{"compound": "tetragonal YMg2In", "space_group": "P4/mmm", "method": "r2SCAN", "reflectance dip wavelength [nm]": 610, "reflectivity at the dip wavelength [%]": 52}